DFT results

formula; space group; theory; result
Al4 Pd3 Sr2 Zn1; P4̄m2, #115; r²SCAN; states at the Fermi level 0.51 per eV per atom
V12RuSi3; Pmmm; r²SCAN; "colour CIELAB (L*) 83; colour CIELAB (a*) 0.00; colour CIELAB (b*) 3; colour CIELAB (C*) 3"